Computed values

We ran DFT-PBEsol on orthorhombic OSSi (I212121, No. 24) and found that its cell volume V (12 atoms) is 219.5 Å³.

When orthorhombic C4WZr3 (Amm2, No. 38) is calculated with PET-OMAD-S (machine-learned potential), the cell volume V is 241.5 Å³ and the number of formula units Z is 2.

When Cd3HgTe4 (Cm) is calculated with Stillinger-Weber (force field), the cell volume V (16 atoms) is 542.6 Å³.

When AgMg2GaTe4 (I-42m) is calculated with r2SCANh, the cell volume V is 514.1 Å³, the number of atoms in the cell is 16 and the volume per atom is 32.13 Å³.

When HgCd3S3Se (P3m1) is calculated with PET-OMat-S+D3(BJ) (machine-learned potential), the cell volume V is 209.9 Å³ and the number of formula units Z is 1.

When NbWRu2Ni4Si10 (C2) is calculated with MACE-MPA-0 (machine-learned potential), the cell volume V (Z = 2) is 523.2 Å³.

When Cu3Sn (Pm-3m) is calculated with DFT-r2SCAN, the cell volume V (4 atoms) is 56.12 Å³.

When trigonal N2ScY (P3m1, No. 156) is calculated with MACE-MPA-0 (machine-learned potential), the cell volume V is 158.0 Å³ and the number of atoms in the cell is 12.

We ran DFT-r2SCAN on tetragonal AgCa2CuF2Te2 (P-4m2, No. 115) and found that its cell volume V is 159.4 Å³ and its number of formula units Z is 1.

We ran PET-MAD-S 1.6 (machine-learned potential) on ST12 Si and found that its cell volume V (12 atoms) is 220.3 Å³.

We ran DFT (LDA) on tetragonal LaNiPtSi2 (I4mm, No. 107) and found that its cell volume V (Z = 2) is 167.2 Å³ and its volume per atom is 16.72 Å³.

We ran PBEsol+D3 on scheelite-type INaO4 (I41/a, No. 88) and found that its cell volume V (Z = 4) is 327.3 Å³.

When hexagonal STi (P63/mmc, No. 194) is calculated with DFT (LDA), the cell volume V (Z = 2) is 55.74 Å³ and the volume per atom is 13.94 Å³.

We ran r2SCAN+rVV10 on rhombohedral BaBiCaI (R-3m, No. 166) and found that its cell volume V (hexagonal axes, Z = 6) is 1029 Å³ and its volume per atom is 42.86 Å³.

When tetragonal NbW4 (I4/m, No. 87) is calculated with vdW-DF-cx, the cell volume V (Z = 2) is 160.3 Å³.

We ran DFT-r2SCAN on YNbO4 (I41/amd) and found that its cell volume V (24 atoms) is 349.7 Å³.

We ran DFT-r2SCAN on tetragonal IrO4Sc (I41md, No. 109) and found that its cell volume V is 272.6 Å³ and its number of atoms in the cell is 24.

We ran HSE06+D3(BJ) on tetragonal Ta2Te (P4/nmm, No. 129) and found that its cell volume V is 118.9 Å³ and its number of atoms in the cell is 6.

When La2FeSn4 (Amm2) is calculated with DFT-r2SCAN, the cell volume V (Z = 2) is 379.1 Å³.

When orthorhombic AlBaGe2Ni (F222, No. 22) is calculated with PET-OMat-S (machine-learned potential) (remark: doubtful: it relaxed to a cell whose proportions differ from the given one's by over 8%), the cell volume V (20 atoms) is 429.0 Å³ and the volume per atom is 21.45 Å³.

When triclinic Al6Co2Mo3 (P-1, No. 2) is calculated with DFT-PBE, the cell volume V (Z = 1) is 157.8 Å³ and the volume per atom is 14.35 Å³.

When trigonal SeY2 (P-3m1, No. 164) is calculated with DFT-r2SCAN, the cell volume V is 84.09 Å³ and the number of atoms in the cell is 3.

We ran DFT-PBE on monoclinic C2TaTi (P2/m, No. 10) and found that its cell volume V is 128.6 Å³ and its number of formula units Z is 3.

When C14 HfMn2 is calculated with revTPSS, the cell volume V (12 atoms) is 164.9 Å³.